Calculated properties

Formula, Space group, Functional, Remark, Result, measured
K2MnZr2Te6, "C2/m, monoclinic", r²SCAN+rVV10, -, energy above hull 26 meV/atom; cohesive energy 3.98 eV/atom; density 4.83 g/cm³; formation energy with spin-orbit coupling -1.035 eV/atom, -
UCmO4, "R-3m, rhombohedral", r²SCAN+U, -, energy above hull 0.0 meV/atom; density 11.26 g/cm³; net moment 0.00 μB per formula unit, -
CaH4P2O8 (calcium dihydrogen phosphate), "P-1, triclinic", r2SCAN, -, energy above hull 0.0 meV/atom; cohesive energy 4.81 eV/atom; density 2.59 g/cm³, "density 2.546 g/cm³ (triclinic, 289 K)"
ZrF4·3H2O, "P21/c, monoclinic", r²SCAN+rVV10, -, energy above hull 0.0 meV/atom; cohesive energy 4.45 eV/atom; density 2.87 g/cm³, ZrF4(H2O)3 (P-1): density 2.792 g/cm³ (single crystal)
C17H9F4N, "P-1, triclinic", r²SCAN+rVV10, -, energy above hull 307 meV/atom; cohesive energy 5.42 eV/atom; density 1.67 g/cm³, -
CsMoO2F3, "Imma, orthorhombic", r2SCAN, -, energy above hull 0.0 meV/atom; cohesive energy 4.80 eV/atom; density 4.11 g/cm³, "CsMoO2F3 (phase not stated): density 4.21 g/cm³ (X-ray density, powder X-ray diffraction)"
C13H16ClN3O2S, "P-1, triclinic", r²SCAN+rVV10, -, energy above hull 197 meV/atom; cohesive energy 4.72 eV/atom; density 1.51 g/cm³, -
C5H13N3O5, P21, r²SCAN+rVV10, -, energy above hull 259 meV/atom; cohesive energy 4.21 eV/atom; density 1.53 g/cm³, -
K4LaAc3Se8, "R-3m, rhombohedral", r²SCAN+rVV10, -, energy above hull 2 meV/atom; cohesive energy 4.66 eV/atom; density 4.99 g/cm³; formation energy with spin-orbit coupling -2.092 eV/atom, -
Li3Ni3FeO8, P-1, r²SCAN+U, -, energy above hull 34 meV/atom; density 4.64 g/cm³, -
Rb2KGaSb2, "Ibam, orthorhombic", r²SCAN+rVV10, -, energy above hull 10 meV/atom; cohesive energy 2.40 eV/atom; density 3.77 g/cm³; formation energy with spin-orbit coupling -0.537 eV/atom, -
Cs2CdI3Br, "Immm, orthorhombic", r²SCAN+rVV10, -, energy above hull 21 meV/atom; cohesive energy 2.66 eV/atom; density 4.52 g/cm³; formation energy with spin-orbit coupling -1.403 eV/atom, -
FeV3(PO4)6, "R3, rhombohedral", r²SCAN+U, -, energy above hull 38 meV/atom; density 3.01 g/cm³, -
Na3LaNp2Se6, "C2/m, monoclinic", r²SCAN+rVV10, -, energy above hull 0.0 meV/atom; cohesive energy 4.63 eV/atom; density 5.91 g/cm³; formation energy with spin-orbit coupling -1.792 eV/atom, -
C8H7CoN3O2S2, "P-1, triclinic", r²SCAN+rVV10, -, energy above hull 362 meV/atom; cohesive energy 4.83 eV/atom; density 1.85 g/cm³, -
VWF6, "R-3, rhombohedral", r²SCAN+U, -, energy above hull 13 meV/atom; density 5.32 g/cm³, -
PbHg2S2I2, "P4/mbm, tetragonal", r²SCAN+rVV10, -, energy above hull 0.0 meV/atom; cohesive energy 2.40 eV/atom; density 7.25 g/cm³; formation energy with spin-orbit coupling -0.415 eV/atom, PbHg2S2I2 (tetragonal): density 7.349 g/cm³ (X-ray density)
K2SrSnSe4, I-42m, r²SCAN+rVV10, -, energy above hull 19 meV/atom; cohesive energy 3.62 eV/atom; density 4.24 g/cm³; formation energy with spin-orbit coupling -1.365 eV/atom, -
Tb3CuSiSe7, "P63, hexagonal", r2SCAN, 4f levels left out, energy above hull 0.0 meV/atom; density 6.70 g/cm³, "density 6.595 g/cm³ (hexagonal, calculated from X-ray cell)"
Ba2ThPuS6, "P21/c, monoclinic", r²SCAN+rVV10, -, energy above hull 34 meV/atom; cohesive energy 5.54 eV/atom; density 5.48 g/cm³; formation energy with spin-orbit coupling -2.250 eV/atom, -
CrVO3, "P1, triclinic", r²SCAN+U, -, energy above hull 7 meV/atom; density 5.05 g/cm³, -
BaAcPSe, "R3m, rhombohedral", r²SCAN+rVV10, -, energy above hull 65 meV/atom; cohesive energy 5.08 eV/atom; density 5.85 g/cm³; formation energy with spin-orbit coupling -2.004 eV/atom, -
C9H14Cl3HgN, "Ama2, orthorhombic", r²SCAN+rVV10, -, energy above hull 135 meV/atom; cohesive energy 4.21 eV/atom; density 2.30 g/cm³; formation energy with spin-orbit coupling -0.221 eV/atom, -
Na2BeS2, "Ibam, orthorhombic", r2SCAN, -, energy above hull 0.0 meV/atom; cohesive energy 3.66 eV/atom; density 2.16 g/cm³, -